Simulation summary

Calculations on Y2Mg15Zn2 (space group R-3m) with DFT (r2SCAN) yield a volume-normalized absorption cross section of a small nanosphere in water (400–700 nm) of 9.6 μm²/μm³ and a volume-normalized absorption cross section of a small nanosphere in water (700–1350 nm) of 3.0 μm²/μm³.
With DFT (r2SCAN), we obtain for CeRuB2 (space group Pnma) a volume-normalized absorption cross section of a small nanosphere in water (400–700 nm) of 11 μm²/μm³ and a volume-normalized absorption cross section of a small nanosphere in water (700–1350 nm) of 3.8 μm²/μm³.
With r2SCAN+rVV10, we obtain for Mg5Bi2 (space group C2/c) a volume-normalized absorption cross section of a small nanosphere in water (400–700 nm) of 11 μm²/μm³ and a volume-normalized absorption cross section of a small nanosphere in water (700–1350 nm) of 3.7 μm²/μm³.
With DFT (r2SCAN), we obtain for Sc2GaP (space group Cmcm) a volume-normalized absorption cross section of a small nanosphere in water (400–700 nm) of 16 μm²/μm³ and a volume-normalized absorption cross section of a small nanosphere in water (700–1350 nm) of 6.5 μm²/μm³.